| Compound | Space group | System | Theory | Calculated band-gap energy [eV] |
|---|---|---|---|---|
| YOs2P2 | I4/mmm | - | DFT-r2SCAN | 0.00 |
| Fe3V3AsSe3 | #160 | - | DFT-HSE06 | 0.00 |
| Y2MgN | #194 | - | DFT-r2SCAN | 0.00 |
| SnI2 | - | 2D sheet | HSE06@PBE | 2.64 |